First-principles data

AlLiK2H6 (space group R-3m, rhombohedral)
functional: r2SCAN
nearest-neighbour bond length d(Al–H): 1.75 Å
nearest-neighbour bond length d(Li–H): 2.01 Å
nearest-neighbour bond length d(K–H): 2.79 Å

LaN (space group P63/mmc)
functional: r2SCAN
net magnetization: 0.00 μ_B/atom

W2NbTaB4 (space group Pmm2, orthorhombic)
functional: r2SCAN
remark: metallic, and in good metals electrons carry most of the heat
bulk/shear modulus ratio: 1.52
longitudinal elastic wave velocity (vl): 6.78 km/s
shear sound velocity: 4.02 km/s
average sound velocity: 4.45 km/s
T_Debye: 599 K
minimum phonon thermal conductivity: 1.7 W/(m K)

Sn3Ti5Se (space group P6_3/mcm, hexagonal)
functional: r2SCAN
C_abs/V of a small sphere in water (400–700 nm): 14 μm²/μm³
C_abs/V of a small sphere in water (700–1350 nm): 5.6 μm²/μm³

LaSr3As3 (space group P2_13, cubic)
functional: r²SCAN+rVV10
avg. Bader charge (Sr): 1.38 e
avg. Bader charge (La): 1.58 e
avg. Bader charge (As): -1.91 e

Pb3CdSe4 (space group Amm2)
functional: rev-vdW-DF2
volume: 27.7 Å³/atom

FeZrHf2 (space group Cmcm, orthorhombic)
functional: r2SCAN
unsigned quadrupole coupling constant (QCC) of Zr: 29.1 MHz
max. NQR freq. (Zr): 8.34 MHz
electric field gradient (EFG) Vzz at iron nuclei: 5.01 ×10²¹ V/m²
Fe-site field-gradient asymmetry parameter: 0.14

In11Au11Hg2Se24 (space group P2, monoclinic)
functional: HSEsol
theoretical VBM–CBM gap: 1.92 eV